Computed values

Formula & Symmetry & Theory & Result \\
\hline
LiInGe2O6 & Pbca & r²SCAN & unit cell volume 966.4 Å³; number of atoms in the cell 80 \\
RbLa2TlSe4 & P-6m2 & rSCAN & conventional cell volume 266.3 Å³; number of atoms in the cell 8 \\
tetragonal Mo5 Ta1 Ti1 W1 & I4mm & GGA-PBEsol & volume of the unit cell (16 atoms) 249.2 Å³; volume per atom 15.57 Å³ \\
tetragonal Cr1 Ir9 V2 & P4/mmm & HSE12 & cell volume (12 atoms) 163.9 Å³ \\
monoclinic Pb1 Si7 & Pm & GGA-PBEsol & cell volume V 175.3 Å³; number of formula units Z 1; volume per atom 21.91 Å³ \\
tetragonal As1 Ba1 Bi1 Cu1 & P4/nmm & r²SCAN+rVV10 & volume of the conventional unit cell (8 atoms) 217.8 Å³ \\
Ge4S2SeTe & I-4m2 & r²SCAN & cell volume (16 atoms) 354.4 Å³ \\
SiCl4 & I-43m & MACE-MPA-0+D3(BJ) (machine-learned potential) & cell volume (10 atoms) 355.9 Å³ \\
PtAu4Ag & Cmc21 & EAM (force field) & volume of the conventional unit cell (Z = 4) 398.0 Å³ \\
B19 MgCd & - & GGA-PBEsol & volume of the unit cell 81.85 Å³; number of formula units Z 2 \\
Ta5Se2 & I4/mmm & rev-vdW-DF2 & volume of the unit cell (14 atoms) 263.1 Å³ \\
orthorhombic B1 Ni1 Pd1 & Pmn2$_1$ & GGA-PBE & volume of the unit cell (6 atoms) 68.61 Å³; volume per atom 11.43 Å³ \\
monoclinic Cl1 Se1 Te1 & C2/m & r²SCAN+rVV10 & unit cell volume 344.0 Å³; number of formula units Z 4 \\
low clinoenstatite MgSiO$_3$ & - & rigid-ion Morse (force field) & unit cell volume (Z = 8) 429.6 Å³; volume per atom 10.74 Å³ \\
cubic Li3 Nb1 O4 & I$\bar{4}$3m & GGA-PBEsol & volume of the conventional unit cell 588.4 Å³; number of formula units Z 8 \\
Li2AlSi & F-43m & r²SCAN & unit cell volume (16 atoms) 238.7 Å³ \\